DFT results

CoFe6 (space group R-3m, no. 166), neutral C at an interstitial site (C_i), supercell of 28 atoms, under cobalt-rich conditions; DFT-PBEsol; formation energy 0.87 eV
ZrCdRbF7 (space group Cmcm, no. 63), electrons as charge carriers; HSE06 + SOC; Seebeck coefficient at 300 K (doping 1e+18 per cm³) -429 μV/K; Seebeck coefficient at 300 K (doping 1e+19 per cm³) -236 μV/K; Seebeck coefficient at 300 K (doping 1e+20 per cm³) -80 μV/K
ordered In0.75Ga0.25Se0.5S0.5 (space group Cm, no. 8), under 6 GPa; r2SCAN+D3(BJ); longest distance from Se to its first shell of neighbours 2.707 Å; change in volume -14.75 %
Ti2CuN (space group Cmcm); DFT-r2SCAN; mean Bader charge (Ti) 1.44 e; mean Bader charge (Cu) -0.97 e; mean Bader charge (N) -1.92 e
Sn2Y (space group Cmcm, no. 63); DFT-r2SCAN; highest mode slope 4.5 cm-1/GPa; highest mode Gruneisen parameter 1.48; least Gruneisen parameter of modes from 50 cm-1 1.2; bulk modulus 61 GPa
MoLaN3 (space group R3c, no. 161); DFT-r2SCAN; bulk modulus 151 GPa
ordered Ge0.4Si0.6C, two-dimensional crystal; DFT-r2SCAN; density of states within about 0.4 eV of the Fermi level 0.107 states/eV per atom
FeMo2V3 (space group P4/mmm, no. 123); DFT-r2SCAN; nearest neighbours (V–Fe) 2.59 Å; nearest neighbours (V–Mo) 2.62 Å